First-principles data

crystal; symmetry; functional; remark; result
wendwilsonite (Ca2Mg(AsO4)2·2H2O); -; DFT-r2SCAN; -; "quadrupole coupling size (Mg) 6.29 MHz; highest NQR line (Mg) 1.88 MHz; field gradient Vzz (As) -3.36 ×10²¹ V/m²; field gradient's asymmetry (As) 0.64; quadrupole coupling size (As) 25.3 MHz; highest NQR line (As) 13.5 MHz"
monoclinic Ir2GeSi; P21/c, #14; DFT-r2SCAN; -; elastic constant (C46) 2.1 GPa
monoclinic Ca(N3)2·2H2O; P21/c, #14; r2SCAN+rVV10; -; bulk modulus 45 GPa
cubic NbO; Pm-3m, #221; DFT-r2SCAN; without LO-TO splitting; top optical phonon 495 cm⁻¹
cubic In7AlAs8; F-43m, #216; r2SCAN+rVV10; -; energy of formation -0.38 eV per atom
trigonal KGaPH; P3m1, #156; r2SCAN + spin-orbit coupling; -; "valence spin splitting 0.00 meV; conduction spin splitting 0.00 meV"
Cr6AlSn; R-3; DFT-r2SCAN; -; "mean Bader charge (Cr) 0.14 e; mean Bader charge (Al) 0.09 e; mean Bader charge (Sn) -0.94 e"
MnPt6Sb; P4/mmm; DFT-r2SCAN; -; energy of formation -0.36 eV per atom
triclinic BaMnSn2Br8; P-1, #2; r2SCAN+U+rVV10; -; mean electron mass 1.20 electron masses
orthorhombic Ca6Pt2In; Immm, #71; DFT-r2SCAN; -; "magnetisation 0.029 T; spin polarisation at Fermi level -16 %"
tetragonal Ta6MoFe; I4/mmm, #139; revTPSS; -; "density 15.70 g/cm³; states at Fermi level 0.61 per eV per atom"
GaAl2Sb3; P3m1; DFT (LDA); -; theoretical band gap 0.37 eV